Simulation summary

Compound  Symmetry  Case  Theory  Remark  Result
Sr₀.₇₅Ba₀.₂₅Gd₂O₄  Pnma  random mixed crystal  HSE06  -  calculated band-gap energy 4.97 eV
Ga₂Al₃N₅  I4/mmm  2 GPa  PBEsol  -  softest optical mode frequency at q = 0 (negative if unstable) 145.6 1/cm; average lattice thermal conductivity at 300 K 25.29 W/(m·K); κL perpendicular to c at 300 K 27.74 W/(m·K); average κL at 300 K (isotopically pure) 25.44 W/(m·K)
theta-Al₂O₃  -  +1.6% [100] uniaxial strain  rigid-ion Morse (force field)  -  E_strain 1.037 meV/atom; σ (uniaxial, tension positive) 2.353 GPa
MgZnIn₄Ge₂N₈  Pc  -  r2SCANh  -  heat of formation -0.31 eV per atom
Tl₃CaNi₂F₉  P3̄m1  -  r2SCAN+U  -  heat of formation -2.55 eV per atom
SiCH2Cl3  P21/c  -  r2SCAN+rVV10  -  electron mass parallel to the c-axis 0.54 m₀; me*[010] 0.61 m₀; me* (⊥ bc) 0.79 m₀
SrYAgS₃  P2₁/m  -  r2SCAN  -  elastic stiffness constant C44 27.7 GPa; elastic stiffness constant C55 26.3 GPa; elastic stiffness constant C66 38.8 GPa; elastic stiffness constant C15 -6.7 GPa; elastic stiffness constant C25 2.6 GPa; elastic stiffness constant C35 0.9 GPa
rhombohedral ScF₃  R3̄c  evaluated at temperature T = 300 K  r2SCAN  -  median mean free path Λ of thermal energy carriers 2.3 nm; κ-weighted median phonon speed 3.2 km s⁻¹; median τ of heat-carrying phonons 0.60 ps
Cs2Re2S5  R-3c  -  r2SCAN+rVV10  -  energy above the convex hull 16 meV/atom; cohesive energy 4.61 eV per atom; ρ 5.14 g/cm³; formation energy per atom including spin-orbit coupling -0.931 eV per atom
Sc₄Bi₃Se  Cmmm  -  r2SCAN+rVV10  -  elastic stiffness constant C11 123 GPa; elastic stiffness constant C12 24.1 GPa; elastic stiffness constant C13 63.0 GPa; elastic stiffness constant C22 162 GPa; elastic stiffness constant C23 25.1 GPa; elastic stiffness constant C33 120 GPa
TlBi₃F₁₀  Fm3̄m  -  r2SCAN  -  shortest Bi–F bond length 2.28 Å; shortest Tl–F bond length 2.84 Å
Y3AlO6  Cmc21  -  G0W0@r2SCAN, before the exciton  -  calculated G₀W₀ quasiparticle gap (excitonic effects neglected) 6.74 eV
Ta₂NiIr  P4/mmm  -  r2SCAN  -  real part of the relative permittivity at 633 nm 1.3; absorptive part ε2 of the complex permittivity for 633 nm light 32
Sc₄Ir₂Au  R3̄m  -  r2SCAN  -  bulk resistivity at room temperature 18.2 micro-ohm cm
MnRh₄AuGa₂  P4/mmm  -  r2SCAN  -  shortest Mn–Rh bond length 2.61 Å; shortest Rh–Ga bond length 2.61 Å; shortest Rh–Au bond length 2.68 Å
In₄Sb₃Se  Pmm2  -  r2SCAN  -  ρ 6.763 g/cm³; average nearest-neighbor distance 3.003 Å; a-axis lattice constant 4.206 Å; lattice parameter b 7.254 Å; c-axis length 7.271 Å; ⟨d⟩ from the In site to its 6 NNs 3.029 Å
BaSiO3  C2/c  -  r2SCAN  -  5p-projected electron count per Ba site in the occupied bands 5.9; Ba 5p-band center vs. VBM (occupied states) -9.91 eV; 3p-projected electron count per Si site in the occupied bands 0.9; Si 3p-band center vs. VBM (occupied states) -3.79 eV; 2p-projected electron count per O site in the occupied bands 5.3; O 2p-band center vs. VBM (occupied states) -2.01 eV
LiSn₃Se₄  I4/mmm  -  PBEsol with the coupling to phonons  -  Sommerfeld coefficient 13.88 mJ/(mol K²)
Sc4CoRh2Zn  R-3m  -  r2SCAN  -  elastic stiffness constant C11 184 GPa; elastic stiffness constant C12 84.0 GPa; elastic stiffness constant C13 80.6 GPa; elastic stiffness constant C33 187 GPa; elastic stiffness constant C44 50.9 GPa; elastic stiffness constant C14 -1.8 GPa
HfNi2ZnAl4  I4/mmm  -  r2SCAN  -  real part of the relative permittivity at 633 nm 4.3; absorptive part ε2 of the complex permittivity for 633 nm light 16
C₆H₁₈O₈P₂Zn  C2/c  electron transport  r2SCAN with spin–orbit coupling  -  thermopower S with 1e+18 carriers/cm³ at 300 K -558 μV/K; thermopower S with 1e+19 carriers/cm³ at 300 K -361 μV/K; thermopower S with 1e+20 carriers/cm³ at 300 K -168 μV/K; thermopower S with 1e+21 carriers/cm³ at 300 K -26 μV/K
WGe₂  I4/mmm  -  r2SCAN  -  atomic volume 15.1 Å3/atom
Ta₂VC₃  P4/mmm  -  PBEsol  -  atomic volume 10.3 Å3/atom
CoGeTe  Pbca  neutral tellurium monovacancy, vs. pure elements, 24 atoms/cell  LDA  doubtful: it includes the strain energy of another functional's geometry  E_f 3.06 eV